cryolite-type Na₃TiF₆ / DFT (r2SCAN) / conventional cell volume: 251.4 Å³ / number of atoms in the cell: 20
Al₄Ti₃C₆ (aluminum titanium carbide) [R3̄m] / SevenNet-l3i5 (machine-learned potential) / conventional cell volume (hexagonal axes): 425.5 Å³ / number of formula units Z: 3
intermetallic Fe₅CoPd₂Ni₂ [P4/mmm] / hybrid DFT (HSE06) (remark: doubtful: it relaxed to a cell whose proportions differ from the given one's by over 8%) / conventional cell volume (Z = 1): 129.1 Å³
Sc₃ZrO₅N [I2₁2₁2₁] / r2SCAN+rVV10 / conventional cell volume: 971.2 Å³ / number of atoms in the cell: 80
Na₂SiTeSe₂ [Cmc2₁] / DFT (r2SCAN) / conventional cell volume: 745.0 Å³ / number of atoms in the cell: 24
CaAg₂Se₂ (calcium silver selenide) [I4/mmm] / PET-OMat-S (machine-learned potential) / conventional cell volume (10 atoms): 227.8 Å³
Nb6InAl [Pm-3] / DFT (r2SCAN) / conventional cell volume: 144.4 Å³ / number of formula units Z: 1
Ba₂SrTi₃O₉ (barium strontium titanium oxide) [Pmm2] / rigid-ion Morse (force field) (remark: doubtful) / conventional cell volume: 188.6 Å³ / number of atoms in the cell: 15
LiMgVO₄ (lithium magnesium vanadium oxide) [Cmcm] / r2SCAN+rVV10 / conventional cell volume: 296.5 Å³ / number of atoms in the cell: 28
chalcopyrite CuBSe₂ [I4̄2d] / DFT (r2SCAN) / conventional cell volume (Z = 4): 270.3 Å³
intermetallic Yb₄Mg₃Al [Im3̄m] / DFT (r2SCAN) / conventional cell volume: 432.3 Å³ / number of atoms in the cell: 16 / volume per atom: 27.02 Å³
TiWS₂Te₂ [P6̄m2] / rVV10 / conventional cell volume (Z = 1): 136.3 Å³
Au₄In₃Sb (gold indium antimonide) [Pmmm] / MACE-MPA-0 (machine-learned potential) / conventional cell volume: 190.6 Å³ / number of atoms in the cell: 8
Ta2WMo3 [Amm2] / EAM (force field) / conventional cell volume: 196.4 Å³ / number of atoms in the cell: 12
HgZnCl4 [I-4] / r2SCAN+rVV10 / conventional cell volume: 314.9 Å³ / number of formula units Z: 2 / volume per atom: 26.24 Å³
Al₂PN [P4̄m2] / DFT-PBEsol / conventional cell volume (4 atoms): 59.02 Å³ / volume per atom: 14.76 Å³